Formula & Space group & Theory & Remark & Result \\
\hline
Nb$_2$SnC & P$\bar{3}$m1, trigonal & r2SCAN meta-GGA & - & total magnetic moment 0.00 μB/formula unit \\
Ba$_2$SrMoO$_6$ & R$\bar{3}$, rhombohedral & r2SCAN meta-GGA & - & magnetic moment per formula unit 0.00 μB \\
CsKFe$_4$S$_6$ & Amm2, orthorhombic & r2SCAN meta-GGA & - & net magnetic moment 0.00 μB/formula unit \\
Th3GeTe2 & Fddd & r2SCAN+rVV10 & - & total magnetic moment 0.00 μB per formula unit \\
TlCuBeSe2 & I-4m2 & r2SCAN+rVV10 & - & magnetic moment 0.00 μB per formula unit \\
Ba$_2$OsH$_6$ & Fm$\bar{3}$m, cubic & r2SCAN+D3 & - & net magnetic moment 0.00 μB/formula unit \\
YCI & C2/m, monoclinic & GGA-PBEsol & - & total magnetic moment 0.00 μB per formula unit \\
CoVSe3 & Ama2 & r2SCAN+rVV10 & - & magnetic moment per formula unit 0.00 μB \\
MgV4O8F4 & P1 & r2SCAN+U & - & net moment 0.00 μB/formula unit \\
HfRu$_5$Cu$_2$ & P$\bar{6}$m2, hexagonal & r2SCAN meta-GGA & the magnetic order is undecided & total magnetic moment 0.00 μB per formula unit \\
NaFeO$_6$Cl & P312, trigonal & r2SCAN+rVV10 & another spin order may be lower & total magnetic moment 2.00 μB per formula unit \\
Pa$_2$N$_3$F & P4$_2$/mcm, tetragonal & SCAN & - & total magnetic moment 0.00 μB/formula unit \\
Cu2MnGeO4 & Pc & r2SCAN meta-GGA & - & magnetic moment per formula unit 0.00 μB \\
MgRu$_2$O$_5$ & C2/c, monoclinic & r2SCAN meta-GGA & - & magnetic moment 0.00 μB/formula unit \\
YbPd$_2$Pb & Fm$\bar{3}$m, cubic & r2SCAN+rVV10 & the magnetic order is undecided & magnetic moment per formula unit 0.39 μB \\
Sc3Ni2AuSnSb2 & P3m1 & r2SCAN meta-GGA & - & total magnetic moment 0.00 μB per formula unit \\